First-principles data

crystal  space group  functional  result
bcc elemental tin  -  PET-OMAD-S (machine-learned potential)  volume of the conventional unit cell 51.83 Å³; number of atoms in the cell 2; volume per atom 25.91 Å³
InGaMgO4  R3m  CHGNet 0.3.0 (machine-learned potential)  volume of the conventional unit cell (hexagonal axes) 254.9 Å³; number of atoms in the cell 21; volume per atom 12.14 Å³
hafnium monophosphide  Fm-3m  PET-OMAD-S (machine-learned potential)  unit cell volume 139.3 Å³; number of formula units Z 4
In2Ga2SeTe3  Fmm2  LAK  unit-cell volume (32 atoms) 1063 Å³
As1 In1 Ir1  F-43m  r2SCAN meta-GGA  unit cell volume 236.9 Å³; number of formula units Z 4
Hf2 Se10 Zr3  C2/m  GGA-PBE  unit cell volume 668.9 Å³; number of formula units Z 2; volume per atom 22.30 Å³
Ba2 Bi2 Sr1  P-3m1  DFT-LDA  volume of the unit cell (Z = 1) 209.0 Å³; volume per atom 41.80 Å³
Ge3 Rh1 Sr1  I4mm  r2SCAN meta-GGA  cell volume V (10 atoms) 201.1 Å³
chalcopyrite-type zinc tin antimonide  -  r2SCAN+rVV10  conventional cell volume (Z = 4) 497.0 Å³; volume per atom 31.06 Å³
Al1 Br6 Lu1  C2  PET-OMat-S+D3(BJ) (machine-learned potential)  unit cell volume (16 atoms) 478.9 Å³
HfW2Mn9  R-3m  r2SCAN meta-GGA  cell volume V (hexagonal axes) 494.6 Å³; number of formula units Z 3
chalcopyrite LISe  -  r2SCAN meta-GGA  volume of the unit cell 421.1 Å³; number of formula units Z 4; volume per atom 26.32 Å³